DFT results

tetragonal Mg₅NiIn intermetallic (P4/mmm) by PET-OMat-S (machine-learned potential) → volume of the unit cell 145.3 Å³, number of atoms in the cell 7
rhombohedral KLiTa₂O₆ (potassium lithium tantalum oxide) (R32) by PBE → unit cell volume (hexagonal axes) 367.0 Å³, number of formula units Z 3
monoclinic Na₂LiCe₃S₆ (sodium lithium cerium sulfide) (C2/m) by r²SCAN → volume of the unit cell (24 atoms) 580.6 Å³
Mg2Y3Au3Zn (Amm2) by PET-OMat-S (machine-learned potential) → cell volume V (Z = 2) 401.7 Å³
monoclinic Ru₂O₅ (ruthenium oxide) (C2/m) by PBEsol → volume of the unit cell 175.9 Å³, number of formula units Z 2, volume per atom 12.56 Å³
La2Hg5Sn3 (Cmmm) by r²SCAN → cell volume 526.2 Å³, number of formula units Z 2
orthorhombic NaLa(CO₃)₂ (Pmc2₁) by r²SCAN+rVV10 → cell volume V 235.6 Å³, number of atoms in the cell 20
tetragonal Pt₂Ni₂GeTi (P4mm) by MACE-MPA-0 (machine-learned potential) → unit cell volume (6 atoms) 85.77 Å³, volume per atom 14.30 Å³
hexagonal KIn₂Sb₂ (potassium indium antimonide) (P6₃/mmc) by r²SCAN+rVV10 → volume of the conventional unit cell (Z = 2) 352.7 Å³
monoclinic Na₂Ti₆O₁₃ (sodium titanium oxide) (C2/m) by r²SCAN+rVV10 → unit cell volume (Z = 2) 507.4 Å³
CuSe (F-43m) by PBE → unit cell volume 168.1 Å³, number of atoms in the cell 8
tetragonal Li₂RbPSe₄ (I4̄2m) by PET-OMat-S (machine-learned potential) → unit cell volume (Z = 2) 427.2 Å³
tetragonal NdScSi (neodymium scandium silicide) (I4/mmm) by r²SCAN → volume of the unit cell (12 atoms) 296.5 Å³, volume per atom 24.71 Å³
Mn3Fe9NiPt2 (Cm) by PBEsol (remark: doubtful) → volume of the conventional unit cell (Z = 2) 345.5 Å³
ZrPdSn (P63mc) by MS1 → volume of the unit cell (Z = 2) 119.7 Å³
orthorhombic Cs₂Sn₂Br₃I₃ (Pmmm) by LDA → unit cell volume 410.7 Å³, number of formula units Z 1
tetragonal La₂MgPd₄Al₃ intermetallic (P4̄m2) by r²SCAN → unit cell volume (Z = 1) 201.8 Å³
orthorhombic SeO₃ (Pnma) by MACE-MPA-0+D3(BJ) (machine-learned potential) → unit cell volume (16 atoms) 166.8 Å³
orthorhombic SnF₄ (tin fluoride) (F222) by PBE → volume of the conventional unit cell 1832 Å³, number of formula units Z 16
tetragonal Fe₃CoNi₂ intermetallic (P4/mmm) by EAM (force field) → cell volume (Z = 1) 68.14 Å³
trigonal CsKSnF₆ (cesium potassium tin fluoride) (P3m1) by PBEsol → cell volume 157.5 Å³, number of atoms in the cell 9, volume per atom 17.50 Å³
Cu3Au-type TiZn₃ by PET-OMAD-S (machine-learned potential) → unit cell volume 57.24 Å³, number of atoms in the cell 4
Sb6SeTe8 (P3m1) by rev-vdW-DF2 → volume of the conventional unit cell (15 atoms) 479.6 Å³, volume per atom 31.97 Å³
tetragonal Mg₂HgZn₂Te₅ (magnesium mercury zinc telluride) (I4̄m2) by HSE06 → cell volume 641.1 Å³, number of formula units Z 2, volume per atom 32.05 Å³
tetragonal Ti₂Mo₂Ru intermetallic (I4/mmm) by PBEsol → unit cell volume (10 atoms) 148.2 Å³, volume per atom 14.82 Å³
monoclinic CaGeCl₄ (C2/m) by LDA → volume of the conventional unit cell 295.2 Å³, number of formula units Z 2, volume per atom 24.60 Å³
tetragonal CsRbAg₂H₄ (cesium rubidium silver hydride) (I4̄) by r²SCAN → unit-cell volume 297.0 Å³, number of formula units Z 2
Ta2Nb2GeSi (P4mm) by SevenNet-0 (machine-learned potential) → cell volume V 102.8 Å³, number of formula units Z 1, volume per atom 17.13 Å³
FeTe (Fm-3m) by OFR2 (remark: not the ground state) → unit cell volume 159.7 Å³, number of atoms in the cell 8, volume per atom 19.96 Å³
hexagonal Li₂O₂ by r²SCAN → unit-cell volume (8 atoms) 64.08 Å³
zinc-blende GaN (F-43m) by LDA → volume of the unit cell (Z = 4) 89.80 Å³
trigonal HgZn₂S₂Te (P3m1) by SG4 → unit cell volume (Z = 2) 286.4 Å³, volume per atom 23.87 Å³